First-principles data

MACE-MPA-0 (machine-learned potential) predicts that AuBO2 (C2/m) (on the lattice of AgBO2) has a frequency of the lowest Γ-point optical mode (negative values denote imaginary frequencies) of 67.54 cm⁻¹.

r²SCAN+rVV10 gives MgAlCrS4 (Pnma) (remark: the magnetic order is undecided) a magnetic moment of 0.4 μ_B/atom.

r²SCAN gives rhombohedral ScTa₄C₅ (scandium tantalum carbide) (R3̄m, no. 166) a Fermi-level density of states of 0.26 per eV per atom.

HSE predicts that a Mg substitutional on Y (Mg_Y) in monoclinic YWN₃ (yttrium tungsten nitride) (P2₁/m, no. 11) has a (3+/-) thermodynamic transition level above the valence band edge of 0.65 eV and a (3+/-) thermodynamic transition level below the conduction band edge of 1.74 eV.

r²SCAN+U shifted to the HSE06 gap gives orthorhombic AlCoCu₂Sr₂O₇ (Ima2, no. 46) an index of refraction for a-polarized light (589 nm) of 2.04, a refractive index n_b at 589 nm of 2.33 and a c-axis refractive index at 589 nm of 2.33.

LDA predicts that orthorhombic ordered In₀.₄Ga₀.₂Al₀.₄Sb (Imm2, no. 44) has an electron effective mass of 0.03 m_e.

r²SCAN predicts that rhombohedral ScZrP₂ (scandium zirconium phosphide) (R3̄m, no. 166) has a C11 of 221 GPa, a C12 of 60.6 GPa, a C13 of 83.5 GPa, a C33 of 196 GPa, a C44 of 98.5 GPa and a C14 of 29.6 GPa.

r²SCAN gives orthorhombic TiPd₅Pt₆ intermetallic (Immm, no. 71) a D(E_F) with spin-orbit interaction of 1.18 per eV per atom.

r²SCAN gives monoclinic Ba₅LaO₆ (barium lanthanum oxide) (C2/m, no. 12) a free-carrier plasma frequency of 2.68 eV, an RMS Fermi velocity of 5.52 ×10⁵ m/s, a ρ·λ of 38.7 ×10⁻¹⁶ Ω m², a lowest plasma frequency ω_p of 2.43 eV, a Drude plasma energy (maximum over directions) of 3.10 eV and a ρλ along the most favorable axis of 30.0 ×10⁻¹⁶ Ω m².

GGA-PBEsol gives tetragonal ordered NiS₀.₅Te₀.₅ (P4̄m2, no. 115) a mean density of states in a window of roughly ±0.2 eV centred on E_F of 0.816 states/eV per atom and an average electron speed at the Fermi level of 3.382 10⁵ m/s.

GGA-PBEsol predicts that rhombohedral BaSiF₆ (R3̄m, no. 166) (uniaxial strain ∥ [0001]: +3%, transverse dimensions constant) (remark: without LO-TO splitting) has a highest phonon wavenumber at q = 0 (without LO–TO splitting) of 690 cm⁻¹.

GGA-PBEsol gives monoclinic BiCa₂SbO₆ (C2/m, no. 12) (at the lattice parameters of Ba₂BiSbO₆) a frequency of the lowest Γ-point optical mode (negative values denote imaginary frequencies) of 43.37 cm⁻¹, a relative permittivity ε_r (electronic contribution, averaged over directions) of 5.339 and a long-wavelength index of refraction (isotropic average) of 2.311.

r²SCAN+U shifted to the HSE06 gap gives monoclinic VAsO₂Br (P2₁/m, no. 11) a refractive index at 589 nm for light polarized almost perpendicular to the bc plane of 2.08, a refractive index at 589 nm at 8° to the c axis of 2.16 and a refractive index n_b at 589 nm of 2.19.

GGA-PBEsol predicts that orthorhombic Nb₃V₂W₃ intermetallic (Immm, no. 71) has a frequency of the lowest Γ-point optical mode (negative values denote imaginary frequencies) of 94.43 cm⁻¹.

r²SCAN+rVV10 predicts that HgAl2Te3S (P1) has a calculated electronic band gap of 1.6 eV.

r²SCAN predicts that trigonal Ce₂N₂S (P3̄m1, no. 164) has a mean Bader effective charge Q_B of Ce of 2.04 e, a mean Bader effective charge Q_B of N of -1.45 e and a mean Bader effective charge Q_B of S of -1.19 e.